Calculated properties

When the point defect Cr(Nb) in Nb1 Te4 Zr1 (P-3m1) (substituted fraction x = 1/4) is calculated with rVV10, the electronic density of states near the Fermi level (within about 0.4 eV) is 0.513 states/eV per atom, the spin polarisation in the vicinity of the Fermi level is -2.28 %, the net spin magnetisation per cell is 3.154 Bohr magnetons and the maximum atom-resolved spin moment is 2.857 Bohr magnetons.
We ran DFT-HSE06 on the point defect H(i)⁰ in Al3 Ge2 La1 (P63/mmc) (calculated in a cell of 48 atoms) and found that its electronic density of states near the Fermi level (within about 0.4 eV) is 0.327 states/eV per atom.
When the point defect Sc(i)⁰ in As1 Mn1 O1 Sc1 (P4/nmm) (calculated in a cell of 32 atoms) is calculated with DFT (LDA), the electronic density of states near the Fermi level (within about 0.4 eV) is 0.547 states/eV per atom, the spin polarisation in the vicinity of the Fermi level is 7.66 % and the maximum atom-resolved spin moment is 1.892 Bohr magnetons.
We ran DFT-r2SCAN on Cr1 Mo3 V8 (C2/m) (under biaxial strain of +0.5% in the (100) plane) and found that its electronic density of states near the Fermi level (within about 0.4 eV) is 1.142 states/eV per atom, its ΔE vs. the undeformed cell is 0.798 meV atom⁻¹ and its average of the two in-plane principal stresses (tension taken as positive) is 1.584 GPa.
We ran vdW-DF2 on V2Pt2Se7Te (P3m1) (spins alternating (10-10) planes) and found that its electronic density of states near the Fermi level (within about 0.4 eV) is 0.535 states/eV per atom and its maximum atom-resolved spin moment is 1.348 Bohr magnetons.
We ran DFT-r2SCAN on the point defect Ni(Co) (next to 9 Co and 3 Ir) in Ag1 Co2 Ir1 (R-3m) (Ni doping level: 6.25%) and found that its electronic density of states near the Fermi level (within about 0.4 eV) is 0.852 states/eV per atom, its spin polarisation in the vicinity of the Fermi level is -39.55 %, its net spin magnetisation per cell is 29.62 Bohr magnetons and its maximum atom-resolved spin moment is 2.072 Bohr magnetons.
When Au2 Bi1 In1 (P-6m2) is calculated with optB88-vdW, the electronic density of states near the Fermi level (within about 0.4 eV) is 0.383 states/eV per atom.
When the point defect V(Sn)⁰ in Mg2 N1 Sn1 Y1 (P4/mmm) (calculated in a cell of 30 atoms) is calculated with DFT-r2SCAN, the electronic density of states near the Fermi level (within about 0.4 eV) is 0.176 states/eV per atom.
We ran HISS on the point defect Ga(Co) in Co2 Hf1 Si2 (I4/mmm) (substituted fraction x = 1/10) and found that its electronic density of states near the Fermi level (within about 0.4 eV) is 0.282 states/eV per atom.
When Co1 F4 Rb2 (I4/mmm) (spin-paired calculation) is calculated with rMS-RPBEl, the electronic density of states near the Fermi level (within about 0.4 eV) is 0.301 states/eV per atom.
We ran DFT-PBEsol on Cr substituting for Mn in MnAl6 (Cmcm) (1 in 4) and found that its electronic density of states near the Fermi level (within about 0.4 eV) is 0.405 states/eV per atom.
We ran HISS on Ni6 Sc4 Ti1 V1 (C2/m) and found that its electronic density of states near the Fermi level (within about 0.4 eV) is 0.404 states/eV per atom.
When the point defect V(S)⁰ (site 5 of 10) in Mo1 Nb4 S10 (R3m) (calculated in a cell of 45 atoms) is calculated with r2SCAN+D3(BJ), the electronic density of states near the Fermi level (within about 0.4 eV) is 0.526 states/eV per atom.
When Ag substituting for Ni (4-fold site) in Ca2Ni3GaSi4 (C222) (1 in 9) is calculated with HSE12s, the electronic density of states near the Fermi level (within about 0.4 eV) is 0.270 states/eV per atom.
We ran DFT (LDA) on the point defect Ga(Si) in ordered Si0.5Sn0.375Ge0.125 (P-43m) (Ga doping level: 12.5%) and found that its electronic density of states near the Fermi level (within about 0.4 eV) is 0.179 states/eV per atom.
We ran HSE12s on the point defect Cu(i)⁰ in Cu1 Rh2 Sr3 (R-3c) (calculated in a cell of 24 atoms) and found that its electronic density of states near the Fermi level (within about 0.4 eV) is 0.372 states/eV per atom.
We ran r2SCAN+D3(BJ) on the point defect Sb(Se) in 2H-tantalum diselenide (P63/mmc) (Sb doping level: 25%) and found that its electronic density of states near the Fermi level (within about 0.4 eV) is 0.573 states/eV per atom.
When ZrAl3 (C2/m) is calculated with DFT (LDA), the electronic density of states near the Fermi level (within about 0.4 eV) is 0.262 states/eV per atom.
When the point defect V(Ag)⁰ in Ag1 Ba1 Pd1 Sr1 (F-43m) (calculated in a cell of 32 atoms) is calculated with r2SCAN+SOC, the electronic density of states near the Fermi level (within about 0.4 eV) is 0.539 states/eV per atom.
We ran rVV10 on As substituting for S (site 3 of 3) in ZrPtS3Te (P3m1) (8.33% As) and found that its electronic density of states near the Fermi level (within about 0.4 eV) is 0.368 states/eV per atom.
When Ba1 Fe4 O7 (P63/m) (under uniaxial strain of +0.75% in the [1-100] direction) is calculated with DFT-PBEsol (remark: not the ground state), the electronic density of states near the Fermi level (within about 0.4 eV) is 0.706 states/eV per atom, the spin polarisation in the vicinity of the Fermi level is -57.23 % and the maximum atom-resolved spin moment is 3.385 Bohr magnetons.
When HfZr3GeSi (C2) is calculated with SG4, the electronic density of states near the Fermi level (within about 0.4 eV) is 0.561 states/eV per atom and the mixing energy relative to Hf4GeSi and Zr4GeSi in the I422 structure is 1.200 meV atom⁻¹.
When S substituting for I (2-fold site) in a sheet of PdTeI2 (6.25% S) is calculated with DFT-PBEsol, the electronic density of states near the Fermi level (within about 0.4 eV) is 0.355 states/eV per atom.
We ran DFT-HSE06 on the point defect Zn(Al) in Al3 Co3 Si4 (Im-3m) (substituted fraction x = 1/12) and found that its electronic density of states near the Fermi level (within about 0.4 eV) is 0.211 states/eV per atom.